We ran r2SCAN and r2SCAN+rVV10 on MgGaAlTeSe3 [P1] and found that its static dielectric constant is 8.6. We ran r2SCAN on Sc3Co2Al [P4/mmm] and found that its interband imaginary permittivity ε″ at 3 eV is 16 and its interband imaginary permittivity ε″ at 5 eV is 8.4. When the (111) surface plane of ZnPtTb₂ [P2₁/m, no. 11] is calculated with r2SCAN, the γ_surf is 1.11 J/m². When In₂CuAgTe₄ [I4̄, no. 82] is calculated with HSE06 with spin–orbit coupling, the intrinsic σ/τ at 600 K is 0.0020 ×10¹⁸ per Ω m s and the intrinsic σ/τ at 900 K is 0.040 ×10¹⁸ per Ω m s. When BiSrCsBr₆ [P312, no. 149] (-1.6% biaxial strain in the (11-20) plane) is calculated with r2SCAN+D4, the average high-frequency dielectric constant is 2.926 and the directionally averaged long-wavelength refractive index is 1.710. We ran r2SCAN on Ni₂ZrMgSb₂ [I4̄2d, no. 122] and found that its computed minimum direct energy gap is 0.35 eV and its computed E_gap with SO coupling is 0.34 eV. We ran r2SCAN+rVV10 with HSE06 band edges on Ni on Mg's site in MgCdTe2 [Pmn21] and found that its full width at half maximum of the emission band at room temperature for hole capture at charge -1 is 0.23 eV. When N on the Se site (NSe) in stannite-type ZnCu₂GeSe₄ (in the growth that favours it most) is calculated with r2SCAN with HSE06 band edges (remark: further charges may be stable), the formation energy ΔEf with the Fermi level at the center of the bandgap is 2.53 eV. When AuKCl₂ [R3̄m, no. 166] is calculated with r2SCAN+rVV10, the energy above the ground-state hull is 79 meV atom⁻¹, the cohesive energy is 3.11 eV per atom, the density ρ is 4.90 g/cm^3 and the E_form (SOC) is -1.249 eV per atom. When Bi₃InBa₃ [Cmce, no. 64] is calculated with r2SCAN+rVV10, the Ba 5p orbital occupancy per atom is 6.0, the band center ε_5p − E_VBM of occupied Ba states is -13.82 eV, the In 5s orbital occupancy per atom is 1.2, the band center ε_5s − E_VBM of occupied In states is -5.80 eV, the In 5p orbital occupancy per atom is 2.1 and the Bi 6s orbital occupancy per atom is 1.8. When Ti6Mn3TlCd2 [Cmmm] is calculated with PET-OMat-S (machine-learned potential) (remark: without LO-TO splitting), the top zone-centre optical mode is 291 cm⁻¹. We ran r2SCAN on TiPd14Ag [P4/mmm] and found that its Ti-3d N(EF) per eV per Ti atom is 0.24, its Pd-4d N(EF) per eV per Pd atom is 1.08 and its Ag-4d N(EF) per eV per Ag atom is 0.070. We ran HSE06 on a random alloy of Bi12Ti0.667Sn0.333O20 [I23] and found that its computed band gap Eg is 3.52 eV. We ran HSE06 on ordered TaMoSe₂.₅Te₁.₅ [P3m1, no. 156] and found that its density of states within about 0.4 eV of the Fermi energy is 0.157 states/eV per atom, its spin polarisation in the vicinity of the Fermi level is -9.63 % and its maximum spin magnetic moment on a single atom is 0.485 μ_B. We ran r2SCAN on YTiF7 [P21/c] and found that its CBM effective mass is 22.00 mₑ. When Ti₅S₂ [C2/c, no. 15] is calculated with r2SCAN (remark: metallic, and in good metals electrons carry most of the heat), the B/G is 2.39, the longitudinal sound velocity vL is 6.89 km/s, the transverse sound velocity is 3.57 km/s, the average acoustic velocity is 4.00 km/s, the Debye temp. is 480 K and the amorphous limit of the lattice thermal conductivity is 1.3 W/(m·K).